Within r2SCAN+U+rVV10, TiOCl (titanium(III) oxychloride) (Pmmn, No. 59) is found to have a total magnetic moment of 0.00 μB per formula unit.
Eu$_2$CrMnSb$_4$ (Imm2, No. 44) was studied in r2SCAN meta-GGA (remark: doubtful), where its net moment per formula unit equals 0.48 μB.
Within r2SCAN meta-GGA, langbeinite-type Cs$_2$Mg$_2$Mo$_3$O$_{12}$ is found to have a net moment of 0.00 μB/formula unit.
RaMn$_2$OsO$_6$ (P1, No. 1) was studied in r2SCAN meta-GGA, where its total magnetic moment equals 0.00 μB per formula unit.